{"formula": "glassy Ti22Nb5.6Ga3Zr2.3O67.1", "xc": "r2SCAN+rVV10", "remark": "a learned potential made the glass; this method failed its lab check; its conductivities tend to be low", "thermal conductivity at 300 K from Allen-Feldman theory [W/(m K)]": 1.08, "heat diffusivity at 300 K [mm²/s]": 0.422}
{"formula": "NbRu2Zn", "sg": "P4/mmm", "xc": "r2SCAN", "reflectance (λ = 450 nm) [%]": 57, "reflectance (λ = 550 nm) [%]": 56, "reflectance (λ = 633 nm) [%]": 53, "reflectance (λ = 650 nm) [%]": 52}